DFT results

Cr6GaGe (Pm-3) by GGA-PBEsol => cell volume V 93.55 Å³, number of formula units Z 1